Formula & Symmetry & Functional & Remark & Result \\
\hline
TlInH2S2 & P-1, #2 & DFT-LDA & - & volume of the conventional unit cell (12 atoms) 249.3 Å³ \\
BiRhTe & P2_13, #198 & DFT (PBE) & - & volume of the conventional unit cell (Z = 4) 288.2 Å³ \\
LiCuNbBr7 & C2/m & r²SCAN+rVV10 & - & volume of the conventional unit cell (Z = 4) 1080 Å³; volume per atom 27.00 Å³ \\
MgPdSn & Pnma, #62 & DFT (r2SCAN) & - & volume of the conventional unit cell 234.6 Å³; number of formula units Z 4; volume per atom 19.55 Å³ \\
CuCoF3 & Pmn21 & r²SCAN+U & - & volume of the conventional unit cell (10 atoms) 123.2 Å³ \\
Ru2Ta2C3 & C2/m, #12 & DFT (r2SCAN) & - & volume of the conventional unit cell 165.2 Å³; number of formula units Z 2; volume per atom 11.80 Å³ \\
Ag2BaSiSe4 & I222, #23 & hybrid DFT (HSE06) & - & volume of the conventional unit cell (Z = 2) 424.6 Å³ \\
Pb & Im-3m & EAM (force field) & - & volume of the conventional unit cell (2 atoms) 62.23 Å³ \\
Na2MnSnSe4 & I-4, #82 & DFT (r2SCAN) & - & volume of the conventional unit cell (16 atoms) 466.8 Å³ \\
NaCl-type aluminum arsenide & - & DFT (PBEsol) & - & volume of the conventional unit cell 144.5 Å³; number of formula units Z 4 \\
PdNiSi2 & P2_1/m, #11 & DFT (PBEsol) & - & volume of the conventional unit cell (8 atoms) 105.9 Å³ \\
rock-salt zirconium mononitride & - & r²SCAN+SOC & - & volume of the conventional unit cell (8 atoms) 96.59 Å³; volume per atom 12.07 Å³ \\
Ga2SSe2 & Cm & TM & doubtful: the cell isn't fully relaxed & volume of the conventional unit cell (Z = 2) 232.4 Å³; volume per atom 23.24 Å³ \\
NiMnAc2O6 & I4/m, #87 & r²SCAN+U & - & volume of the conventional unit cell 243.0 Å³; number of atoms in the cell 20 \\
NbWCN & P3m1, #156 & MACE-MPA-0 (machine-learned potential) & - & volume of the conventional unit cell (4 atoms) 42.82 Å³; volume per atom 10.71 Å³ \\
C14H12BClN2O2 & C2/m, #12 & r²SCAN+rVV10 & - & volume of the conventional unit cell 1283 Å³; number of atoms in the cell 128; volume per atom 10.02 Å³ \\
La2CoSiGe & Cm & PET-OMat-S (machine-learned potential) & - & volume of the conventional unit cell 455.8 Å³; number of formula units Z 4; volume per atom 22.79 Å³ \\
NaV2O5 & Cmcm, #63 & MACE-MPA-0 (machine-learned potential) & - & volume of the conventional unit cell (32 atoms) 487.5 Å³ \\
TlBiTeSe & C2/m, #12 & PET-OMAD-S (machine-learned potential) & - & volume of the conventional unit cell 494.8 Å³; number of atoms in the cell 16 \\
Hf2CoPd3Si4 & C222, #21 & DFT (PBE) & - & volume of the conventional unit cell 305.2 Å³; number of formula units Z 2; volume per atom 15.26 Å³ \\
NbRe & Pm-3m & DFT (r2SCAN) & - & volume of the conventional unit cell 32.48 Å³; number of formula units Z 1 \\
CsCl-type IrGa & Pm-3m, #221 & PET-OMAD-S (machine-learned potential) & - & volume of the conventional unit cell (Z = 1) 27.52 Å³ \\
NaH2N & Pmmn, #59 & PET-MAD-S 1.6 (machine-learned potential) & - & volume of the conventional unit cell (Z = 2) 75.45 Å³ \\
TiW2C2 & Immm, #71 & PET-OMAD-S (machine-learned potential) & - & volume of the conventional unit cell 116.8 Å³; number of formula units Z 2 \\